Simulation summary

[r²SCAN+rVV10] KZnInP2 (C2/m): unit-cell volume = 505.8 Å³, number of atoms in the cell = 20
[SevenNet-0 (machine-learned potential)] Cs3Ag3P2 (R-3m): unit-cell volume (hexagonal axes) = 812.4 Å³, number of atoms in the cell = 24, volume per atom = 33.85 Å³
[DFT-PBEsol] CsErS2 (R-3m): unit-cell volume (hexagonal axes) = 332.4 Å³, number of atoms in the cell = 12
[DFT-PBEsol] Ni3Ge (P63/mmc): unit-cell volume (8 atoms) = 87.67 Å³
[DFT-PBE] InBO2 (P21): unit-cell volume = 150.3 Å³, number of atoms in the cell = 8
[r²SCAN+D4] Li3MoCl6 (R3m): unit-cell volume (hexagonal axes) = 1196 Å³, number of formula units Z = 6
[DFT-r2SCAN] W2RuRhB2 (Amm2): unit-cell volume (12 atoms) = 139.0 Å³, volume per atom = 11.58 Å³
[PBEsol+D3] Ga2TeSe (P-6m2): unit-cell volume = 216.9 Å³, number of formula units Z = 2
[r²SCAN+rVV10] ScZrBi2 (R-3m): unit-cell volume (hexagonal axes) = 318.0 Å³, number of atoms in the cell = 12
[DFT (LDA)] TaWNbP3 (P3m1): unit-cell volume (Z = 1) = 89.40 Å³, volume per atom = 14.90 Å³
[DFT-r2SCAN] Cs2PbI4 (C2/m): unit-cell volume (Z = 2) = 686.4 Å³
[r²SCAN-L] Cs2AgRhF6 (Fm-3m): unit-cell volume = 692.8 Å³, number of formula units Z = 4, volume per atom = 17.32 Å³
[DFT-PBEsol] CsRb3S2 (P-4m2): unit-cell volume = 234.2 Å³, number of atoms in the cell = 6
[r²SCAN+U] MnTi2O5 (C2/c): unit-cell volume = 353.3 Å³, number of formula units Z = 4, volume per atom = 11.04 Å³
[PET-OMAD-S (machine-learned potential)] titanium aluminide (I41/amd): unit-cell volume (8 atoms) = 128.2 Å³
[LAK] In4PAs3 (R3m): unit-cell volume (hexagonal axes) = 698.5 Å³, number of formula units Z = 3